[optB88-vdW] YSI (space group Pmmn): unit cell volume (Z = 2) = 203.9 Å³
[r²SCAN] proustite silver thioarsenite: unit cell volume (hexagonal axes) = 911.8 Å³, number of atoms in the cell = 42, volume per atom = 21.71 Å³
[r2SCAN+SOC] Sn2O (space group P42/mnm): unit cell volume (6 atoms) = 130.1 Å³
[MACE-MPA-0 (machine-learned potential)] SiCO4 (space group P4/nbm): unit cell volume = 84.24 Å³, number of atoms in the cell = 12, volume per atom = 7.020 Å³
[r²SCAN] NiRh3Pt4 (space group C2/m): unit cell volume = 228.5 Å³, number of atoms in the cell = 16
[PBEsol] Mg3HgZn2S6 (space group Cm): unit cell volume (24 atoms) = 524.4 Å³
[r²SCAN] CsPbAs (space group R3m): unit cell volume (hexagonal axes) = 343.0 Å³, number of atoms in the cell = 9
[PET-OMat-S (machine-learned potential)] NbW2PdSi5 (space group Cm): unit cell volume = 260.8 Å³, number of formula units Z = 2, volume per atom = 14.49 Å³
[PBEsol] rock-salt scandium nitride (space group Fm-3m): unit cell volume = 89.07 Å³, number of formula units Z = 4
[r²SCAN] orthorhombic cesium lead chloride (space group Pnma): unit cell volume (20 atoms) = 673.9 Å³, volume per atom = 33.70 Å³
[LDA] HfTiSi2 (space group Amm2): unit cell volume (8 atoms) = 122.3 Å³
[r²SCAN] La3Pt2Al4 (space group C2/m): unit cell volume = 427.0 Å³, number of formula units Z = 2